Simulation summary

triclinic V$_{6}$WCr$_{2}$ (space group P$\bar{1}$) by r²SCAN → (ρλ)_max (worst transport axis) 12.4 ×10⁻¹⁶ Ω m²
tetragonal ordered Sr$_{0.5}$Ca$_{0.5}$O (space group I4$_{1}$/amd) by r²SCAN → lowest optical phonon frequency at Γ (imaginary shown as negative) 142.5 cm⁻¹, relative permittivity ε$_{r}$ (electronic contribution, averaged over directions) 3.525, polarization-averaged long-wavelength refractive index 1.878, birefringence n$_{∥}$ − n$_{⊥}$ relative to the optic axis 0.001
monoclinic La$_{6}$Sb$_{5}$Se (space group C2/m), antimony-121 Mössbauer spectra by r2SCAN+rVV10 → average Mössbauer isomer shift (IS) referenced to InSb 1.09 mm/s
Sr2Pt4In3Ga (space group P-4m2) by r²SCAN → (ρλ)_max (worst transport axis) 36.0 ×10⁻¹⁶ Ω m²